With r²SCAN+rVV10, we obtain for triclinic CoLa$_2$Sb$_3$ in P$\bar{1}$ a volume of the unit cell of 343.6 Å³ and a number of atoms in the cell of 12.

Calculations on monoclinic CdHfO$_3$ (cadmium hafnate) in Cm with PBE yield a cell volume V of 255.6 Å³, a number of formula units Z of 4 and a volume per atom of 12.78 Å³.

With r2SCAN, we obtain for rhombohedral Li$_6$Mn$_2$N$_2$OS in R3m a conventional cell volume (hexagonal axes, 36 atoms) of 388.1 Å³ and a volume per atom of 10.78 Å³.

Calculations on tetragonal Ba$_2$Pd$_4$PtSn$_3$ in P$\bar{4}$m2 with r2SCAN yield a cell volume of 235.8 Å³ and a number of formula units Z of 1.

With SevenNet-0+D3(BJ) (machine-learned potential), we obtain for tetragonal BaZrO$_3$ (barium zirconate) in I4/mcm a unit cell volume of 302.8 Å³ and a number of formula units Z of 4.

Calculations on tetragonal InMg$_6$Zn in P4/mmm with r2SCAN yield a cell volume V (Z = 1) of 168.0 Å³.

With GAM, we obtain for CaCuO2 in Cmmm a conventional cell volume of 100.2 Å³, a number of atoms in the cell of 8 and a volume per atom of 12.52 Å³.

Calculations on tetragonal ClNa$_3$O$_4$W in P4/nmm with rVV10 yield a unit cell volume (Z = 2) of 299.2 Å³.

Calculations on cubic CdRuY$_4$ in F$\bar{4}$3m with r2SCAN yield a cell volume (Z = 16) of 2527 Å³.

With PBEsol, we obtain for tetragonal BaCdIn$_3$ in I$\bar{4}$m2 a conventional cell volume (10 atoms) of 283.3 Å³.

With r²SCAN+rVV10, we obtain for monoclinic barium carbonate in P2$_1$/m a volume of the conventional unit cell (10 atoms) of 152.6 Å³ and a volume per atom of 15.26 Å³.

Calculations on tetragonal CdHgSe$_2$ in P$\bar{4}$2$_1$m with r²SCAN+rVV10 yield a unit-cell volume of 223.1 Å³ and a number of formula units Z of 2.